* ScH₂ on top of GaN (101̄0): DFT (r2SCAN) areal energy density of the interface -0.02 J/m²
* PdTe2 on AlGaN2(10-10): DFT (r2SCAN) areal energy density of the interface 1.74 J/m²
* NiSi on Si(001), with segregated Pd: DFT (r2SCAN) areal energy density of the interface 1.08 J/m²
* PdSn3 on 4H-SiC(000-1): DFT (r2SCAN) areal energy density of the interface 1.63 J/m²
* ZrW₂ on top of Si (001): DFT (r2SCAN) areal energy density of the interface -0.07 J/m²
* Nb₄N₅ on top of β-Ga₂O₃ (001): DFT (r2SCAN) areal energy density of the interface 1.18 J/m²
* TaB on top of GaAs (110): DFT (r2SCAN) areal energy density of the interface 1.85 J/m²
* Hf5Si3 on Si(111), with segregated Mo: DFT (r2SCAN) areal energy density of the interface 0.66 J/m²
* TaRu on top of Ga₂AsSb (110): DFT (r2SCAN) areal energy density of the interface 0.38 J/m²
* TaV₂ on top of Si (110): DFT (r2SCAN) areal energy density of the interface -0.04 J/m²
* PtSn₄ on top of SiGe (001): DFT (r2SCAN) areal energy density of the interface 0.63 J/m²
* RuAl on top of ZnS (001): DFT (r2SCAN) areal energy density of the interface 0.73 J/m²